* W2MoSe6 (P-6m2), Se vacancy, site 2h at 1/3 2/3 0.41, in the growth that favours it most: r2SCAN+rVV10 with HSE06 band edges (remark: further charges may be stable) ΔH_f (E_F = E_VBM + E_g/2) 2.21 eV